Calculations on PdLaSi (P-6m2) with DFT-HSE06 yield a cell volume of 67.30 Å³ and a number of atoms in the cell of 3.
With r2SCAN+SOC, we obtain for MgIr3 (Cmmm) a unit cell volume of 115.4 Å³, a number of formula units Z of 2 and a volume per atom of 14.43 Å³.
Calculations on IrO2 (Pa-3) with DFT-HSE06 yield a unit cell volume (12 atoms) of 114.2 Å³.
With PET-MAD-S 1.6 (machine-learned potential), we obtain for AgZnGaAs2 (P2/m) a volume of the unit cell of 98.74 Å³ and a number of formula units Z of 1.
With DFT-r2SCAN, we obtain for Al2BaKSi2 (P-3m1) a unit-cell volume (6 atoms) of 168.4 Å³.
Calculations on IrPtO4 (Cmmm) with DFT-r2SCAN yield a cell volume of 129.6 Å³, a number of atoms in the cell of 12 and a volume per atom of 10.80 Å³.
With DFT-r2SCAN, we obtain for CdHg4ZnS6 (Cm) a cell volume V (24 atoms) of 592.7 Å³.
With r2SCAN+U+rVV10, we obtain for NiMo2O7 (Pnna) a conventional cell volume of 450.8 Å³ and a number of atoms in the cell of 40.
With DFT (LDA), we obtain for MgCaSrAsSb (Cmc2_1) a unit cell volume of 555.3 Å³ and a number of formula units Z of 4.
Calculations on In2NaCl3 (Immm) with r2SCAN+rVV10 yield a unit cell volume (12 atoms) of 329.5 Å³.
With GFN1-xTB (tight binding), we obtain for PbSi4C3Ge2 (R3m) a conventional cell volume (hexagonal axes, Z = 3) of 483.2 Å³ and a volume per atom of 16.11 Å³.
With r2SCANh, we obtain for CuKS (Pnma) a unit cell volume (Z = 4) of 353.4 Å³ and a volume per atom of 29.45 Å³.
With DFT-PBEsol, we obtain for L12 PtNi3 a conventional cell volume (4 atoms) of 46.63 Å³.
Calculations on chalcopyrite InCuSe2 (I-42d) with PBE+D3(BJ) yield a cell volume V of 396.4 Å³ and a number of atoms in the cell of 16.
Calculations on Rb2CsYF6 (Fm-3m) with DFT-HSE06 yield a unit cell volume of 974.7 Å³ and a number of atoms in the cell of 40.
With optB88-vdW, we obtain for ZrSi2N4 (P2_1/m) a unit cell volume (Z = 2) of 176.5 Å³.
Calculations on Fe2O5C (Cmm2) with DFT-PBE yield a unit cell volume (Z = 2) of 303.0 Å³ and a volume per atom of 18.94 Å³.
With SevenNet-l3i5 (machine-learned potential), we obtain for CaSrSe3S (Aem2) a volume of the conventional unit cell of 609.9 Å³ and a number of atoms in the cell of 24.
Calculations on InCu3AuNi (P-6m2) with DFT-PBEsol yield a unit cell volume (Z = 1) of 82.39 Å³.
Calculations on WVGe2Si2 (C2/m) with DFT-HSE06 yield a unit cell volume of 164.6 Å³ and a number of atoms in the cell of 12.
With DFT-r2SCAN, we obtain for NbAlO4 (P2/c) a volume of the conventional unit cell of 121.4 Å³ and a number of formula units Z of 2.
With r2SCAN0, we obtain for Ta2NiBa3O9 (P-3m1) a cell volume V (Z = 1) of 201.0 Å³.
Calculations on chalcopyrite MgSiAs2 (I-42d) with DFT-r2SCAN yield a unit cell volume of 374.2 Å³, a number of formula units Z of 4 and a volume per atom of 23.39 Å³.
With r2SCAN+rVV10, we obtain for Pd4CdHgTe12 (P-1) a volume of the unit cell of 466.0 Å³ and a number of atoms in the cell of 18.
Calculations on ZnCd2Se2S (Cmc2_1) with r2SCAN+rVV10 yield a unit cell volume (Z = 4) of 601.0 Å³.
Calculations on CuYF6 (R-3) with DFT-HSE06 (remark: doubtful: it relaxed to a cell whose proportions differ from the given one's by over 8%) yield a unit cell volume (hexagonal axes, 24 atoms) of 364.2 Å³.
Calculations on Zn3Rh2Y (P6/mmm) with DFT-r2SCAN yield a volume of the unit cell (6 atoms) of 98.95 Å³.
With DFT-HSE06, we obtain for InAg3Sr2 (Cm) a unit-cell volume of 329.4 Å³ and a number of atoms in the cell of 12.
Calculations on Sn16Ti7HfO32 (I222) with DFT-r2SCAN yield a unit cell volume of 1749 Å³ and a number of atoms in the cell of 112.
With SevenNet-0 (machine-learned potential), we obtain for In2MgBa (Fm-3m) a conventional cell volume (Z = 4) of 491.9 Å³.
Calculations on Cd4SSeTe2 (R3m) with DFT-HSE06 yield a unit cell volume (hexagonal axes) of 747.0 Å³ and a number of atoms in the cell of 24.
Calculations on Pd4LaBaGe2Si2 (P4/mmm) with DFT-r2SCAN yield a conventional cell volume of 200.8 Å³ and a number of atoms in the cell of 10.